Crystal, Symmetry, System, Method, Maximum displacement of a host atom from its unrelaxed position [angstrom]
In4NPAs2, P-42m, "neutral In vacancy, 32-atom cell", DFT-r2SCAN, 0.672